First-principles data

According to HSE06 hybrid DFT, a N interstitial defect (N(i)) in amorphous aluminum-hafnium-oxygen (25 at.% Al, 12.5 at.% Hf and 62.5 at.% O) (averaged over sites) (remark: this method missed its lab check; a learned potential made the glass) has a vertical level position in the gap measured from EV, charge change +1 to 0 of 3.85 eV, a vertical charge transition level below the CBM, charge +1 to 0 of 1.92 eV, a vertical level position in the gap measured from EV, charge change 0 to +1 of 0.09 eV, a vertical charge transition level below the CBM, charge 0 to +1 of 5.65 eV, a vertical level position in the gap measured from EV, charge change 0 to -1 of 4.40 eV and a vertical charge transition level below the CBM, charge 0 to -1 of 1.33 eV. At the r²SCAN+U level, Mn7SnO12 (Pa-3) shows a max. atomic moment of 3.82 Bohr magnetons, a saturation magnetization of 1.53 T, an absolute spin polarisation at the Fermi level of 100 % and an energy advantage of parallel spin alignment over the best alternative arrangement of 10 meV per magnetic atom. At the AM05 level, a Pb dopant on a Nb site (Pb(Nb)) in ferroelectric LiNbO3 (R3c) (on 1 of 8 sublattice sites) shows a calculated widest band gap in the vicinity of the Fermi level of 2.542 eV and a calculated E_gap (HOMO-LUMO) of 0.000 eV. In experiments on undoped LiNbO3 (R3c), the optical gap is 3.7 eV (298 K). At the r2SCAN meta-GGA level, MnV3S6 (P6_322) shows a ⟨q_Bader⟩(Mn) of 1.30 e, a ⟨q_Bader⟩(V) of 1.46 e and a ⟨q_Bader⟩(S) of -0.95 e. At the r2SCAN meta-GGA level, Ni3InSnSe2 (R-3m) shows a Fermi-level density of states of 0.49 per eV per atom. At the Boltzmann equation in r²SCAN+rVV10, with Mo's mass set to 140 level, 3R-MoS2 (R3m) (temperature: 300, mass of: Mo, mass: 140.0) shows a r2SCAN Boltzmann-transport lattice thermal conductivity κ_lat at 300 K, averaged over x, y and z, with the mass of one element artificially changed of 70.16 W m-1 K-1, a lattice thermal conductivity along the most conductive direction at 300 K (BTE, r2SCAN, atomic mass of one element changed) of 103.85 W m-1 K-1, a smallest principal component of the lattice thermal conductivity tensor at 300 K from the Boltzmann transport equation with r²SCAN and a modified mass for one element of 2.80 W m-1 K-1, a ratio of maximum to minimum directional lattice thermal conductivity at 300 K from the Boltzmann transport equation with r2SCAN and an altered atomic mass for one element of 37.14, a r2SCAN BTE isotope-pure κph at T = 300 K, averaged over directions, with one element assigned a different mass of 101.45 W m-1 K-1 and an average phonon linewidth-to-frequency ratio at 300 K from the r2SCAN Boltzmann transport equation with the mass of one element modified of 0.18 %. At the r²SCAN + spin-orbit coupling level, electrons in cubic CsPbCl3 (Pm-3m) shows a Seebeck coefficient at 300 K and a carrier concentration of 1e+18 cm⁻³ of -283 μV K⁻¹, a Seebeck coefficient at 300 K and a carrier concentration of 1e+19 cm⁻³ of -116 μV K⁻¹ and a Seebeck coefficient at 300 K and a carrier concentration of 1e+20 cm⁻³ of -36 μV K⁻¹. According to r2SCAN meta-GGA, LaCo2Sn2 (C2/m) has a total magnetic moment per atom of 0.00 μB per atom. At the r²SCAN + spin-orbit coupling level, ZrSe3 (Cmcm) (remark: The undoped crystal's own electrons and holes change the coefficient by 10 μV/K or more up to 10¹⁹ per cm³ at 600 K and up to 10²⁰ at 900 K, and the second set's often at heavier doping and lower temperature too. Those values, of which some even have their sign reversed, hang on the gap, and on giving electrons and holes the same relaxation time. r2SCAN usually makes a gap too narrow) shows an intrinsic Seebeck coefficient along the a axis at 300 K of -886 μV K⁻¹, an intrinsic Seebeck coefficient along the a axis at 600 K of -569 μV K⁻¹, an intrinsic Seebeck coefficient along the a axis at 900 K of -448 μV K⁻¹, an undoped thermopower at 300 K with ∇T along b of -458 μV K⁻¹ and an undoped thermopower at 600 K with ∇T along b of -64 μV K⁻¹. At the r2SCAN meta-GGA level, FeRhPdPt (I-4m2) shows an average QTAIM atomic volume of Fe of 10.1 Å^3, an average QTAIM atomic volume of Rh of 14.9 Å^3, an average QTAIM atomic volume of Pd of 14.7 Å^3 and an average QTAIM atomic volume of Pt of 17.3 Å^3. At the r2SCAN meta-GGA level, HP-ErAgSn shows a ΔHf of -0.62 eV atom⁻¹. At the r2SCAN meta-GGA level, Zr4RhPd3 (Pm) shows an occupation n_4d per Zr atom of 2.9, an occupied Zr 4d band center relative to the Fermi level of -2.37 eV, an occupation n_4d per Rh atom of 8.3, an occupied Rh 4d band center relative to the Fermi level of -3.04 eV, an occupation n_4d per Pd atom of 9.1 and an occupied Pd 4d band center relative to the Fermi level of -4.02 eV.